Simulation summary

compound; symmetry; theory; result
Cs2Ga2BiAsO; Cm, No. 8; revPBE0; cell volume V (Z = 2) 437.1 Å³
TaZnAl2; P4/mmm, No. 123; r²SCAN+rVV10; "conventional cell volume 60.61 Å³; number of atoms in the cell 4; volume per atom 15.15 Å³"
Ni13Ga9; C2/m, No. 12; DFT-r2SCAN; "unit cell volume 525.4 Å³; number of atoms in the cell 44"
PbICl; Pnma, No. 62; HSEsol; unit cell volume (12 atoms) 364.0 Å³
CsUF5; Imma, No. 74; r²SCAN+U; "volume of the conventional unit cell 667.8 Å³; number of atoms in the cell 28; volume per atom 23.85 Å³"
BaSr3Mg2AsP3; Cm, No. 8; DFT-r2SCAN; "unit cell volume 568.5 Å³; number of atoms in the cell 20"
NiAs-type NiTe; -; MACE-MPA-0 (machine-learned potential); "cell volume 74.95 Å³; number of atoms in the cell 4"
TaNbC2; P4/mmm, No. 123; RPBE; "cell volume V 45.44 Å³; number of atoms in the cell 4"
FeCuP; P4/nmm, No. 129; DFT-HSE06; unit cell volume (6 atoms) 71.32 Å³
SrMg7Cd24Te32; Fmm2, No. 42; HSEsol; "unit-cell volume 8758 Å³; number of atoms in the cell 256"
Co3Ni3Cd2C2; P4mm, No. 99; PET-OMat-S (machine-learned potential); unit cell volume (Z = 1) 113.6 Å³
Ni2ZnAl; Fm-3m, No. 225; DFT-PBE; "unit cell volume 193.4 Å³; number of formula units Z 4"
rock salt LiBr; Fm-3m, No. 225; PBE0; unit cell volume (Z = 4) 164.6 Å³
wurtzite ZnS; P63mc; DFT-HSE06; unit cell volume (4 atoms) 79.74 Å³
La2Y2Ni3O10; I4/mmm, No. 139; PBE+U; conventional cell volume (34 atoms) 402.9 Å³
WMoSi4; P4/mmm, No. 123; DFT-HSE06; "unit-cell volume (6 atoms) 79.79 Å³; volume per atom 13.30 Å³"